| Formula | Space group | Case | Theory | Remark | Result |
|---|---|---|---|---|---|
| LaCmPo₆ | Amm2, no. 38 | - | r2SCAN+rVV10 | - | total moment μ_tot 0.00 μB per formula unit |
| CaTiPb2O6 | F-43m | - | BEEF-vdW | doubtful | directionally averaged hole effective mass (harmonic mean) 1.418 m₀ |
| Y3Mg2In4 | C2/m | - | DFT (r2SCAN) | - | stiffness matrix element C46 2.3 GPa |
| SrIrPdSn₂ | P4/nmm, no. 129 | - | DFT (r2SCAN) | - | plasma energy 4.15 eV; square root of the mean-square Fermi velocity 5.43 ×10⁵ m/s; λ × ρ0 16.7 ×10⁻¹⁶ Ω m²; min. plasma freq. 2.78 eV; maximum Drude plasma frequency 4.69 eV; figure of merit ρλ along the optimal transport axis 13.3 ×10⁻¹⁶ Ω m² |
| Na₃CePu₂Se₆ | C2/m, no. 12 | - | r2SCAN+rVV10 | - | Se 4p orbital occupancy per atom 4.7; occupied Se 4p band centre relative to the VBM -2.87 eV |
| Rb₂GdScO₄ | P2/c, no. 13 | - | r2SCAN+U ΔSCF, scaled to measurement | - | est. first 4f-to-5d transition energy of Ce(III) in absorption 2.03 eV |
| C13H20O4 | C2 | - | hybrid DFT (HSE06) | - | theoretical smallest direct gap 6.63 eV; theoretical E_gap with SO coupling 6.60 eV |
| HfInH | P6̄m2, no. 187 | - | DFT (r2SCAN) | - | real part of the dielectric function at 633 nm 6.8; imaginary dielectric function ε2(633 nm) 19 |
| Bi₄CdSe₇ | P3̄m1, no. 164 | - | hybrid DFT (HSE06) | - | theoretical band gap 0.89 eV |
| c-silicon | - | Sn–vacancy pair (SnSi–VSi) | hybrid DFT (HSE06) | at or just beyond a band edge in HSE06 | E(+2/+1) - E_VBM -0.02 eV; E_CBM - E(+2/+1) 1.16 eV |
| V4MnFe | C2/m | - | DFT (r2SCAN) | - | Vzz at the Mn nucleus -2.60 ×10²¹ V/m²; quadrupole asymmetry parameter for manganese 0.42; Mn quadrupolar coupling magnitude 20.7 MHz; position of the highest-frequency peak in the manganese NQR spectrum 6.02 MHz; Vzz at the Fe nucleus -3.00 ×10²¹ V/m²; quadrupole asymmetry parameter for iron 0.53 |
| SnCdTe₂ | P3m1, no. 156 | - | rVV10 | without LO-TO splitting | highest optical phonon frequency at Γ 159 cm⁻¹ |
| cristobalite-type BPO4 | I-4 | - | evGW0 from r2SCAN | - | minimum direct band gap (evGW0) 12.06 eV |
| Ba₄RhI₃ | P2/c, no. 13 | - | r2SCAN+rVV10 | - | Vzz at the Rh nucleus -10.9 ×10²¹ V/m²; quadrupole asymmetry parameter for rhodium 0.01 |
| Y2CoTiO6 | P21/c | - | r2SCAN+U | - | vibrational Helmholtz energy A_vib at 50 K 63 meV per atom; vibrational Helmholtz energy A_vib at 100 K 62 meV per atom; vibrational Helmholtz energy A_vib at 200 K 53 meV per atom; vibrational Helmholtz energy A_vib at 298 K 37 meV per atom; vibrational Helmholtz energy A_vib at 600 K -49 meV per atom; vibrational Helmholtz energy A_vib at 1000 K -219 meV per atom |
| Ba₁₀N₅AtBr₄ | R3̄m, no. 166 | - | r2SCAN+rVV10 | - | cell volume per atom 29.5 Å³ per atom |